First-principles data

Formula, Symmetry, Case, Functional, Remark, Result
BaV8O21, P-1, Pd on V's site, "r2SCAN, against HSE06's band edges", -, E_C − E_D 0.82 eV; acceptor ionisation energy (E_A − E_V) 1.97 eV; energy separation between the deepest defect level and the nearest band edge 0.99 eV; defect emission peak energy 0.00 eV; classical barrier for nonradiative carrier capture 0.00 eV
Ge2SeS, Pmc21, Si on S's site, "r2SCAN+rVV10, against HSE06's band edges", -, E_C − E_D 1.22 eV; acceptor ionisation energy (E_A − E_V) 0.53 eV; energy separation between the deepest defect level and the nearest band edge 0.53 eV
Ca₅F₂₂Zr₃, "P2₁2₁2, #18", Ga at an interstitial site, "r2SCAN, against HSE06's band edges", -, E_C − E_D 1.50 eV; acceptor ionisation energy (E_A − E_V) 6.70 eV; energy separation between the deepest defect level and the nearest band edge 2.71 eV
CuGaSSe, "I2₁2₁2₁, #24", Ga-site Pt, "r2SCAN, against HSE06's band edges", -, E_C − E_D 1.10 eV; acceptor ionisation energy (E_A − E_V) 1.11 eV; energy separation between the deepest defect level and the nearest band edge 0.64 eV
YSc3O6, P21/m, interstitial Mg, a hydrogen-like model (on r2SCAN's band mass), a hydrogen-like estimate, E_C − E_D 0.04 eV; energy separation between the deepest defect level and the nearest band edge 0.14 eV
AlSiTe3, P-31m, interstitial H, "r2SCAN+rVV10, against HSE06's band edges", -, E_C − E_D 0.87 eV; acceptor ionisation energy (E_A − E_V) 0.82 eV; energy separation between the deepest defect level and the nearest band edge 0.82 eV; formation energy of interstitial H⁺ with the Fermi level at the valence band maximum 0.82 eV
β-Ga2O3, C2/m, N on O's site, "r2SCAN, against HSE06's band edges", -, E_C − E_D 2.80 eV; deepest-level depth for N 1.38 eV; acceptor ionisation energy (E_A − E_V) 3.02 eV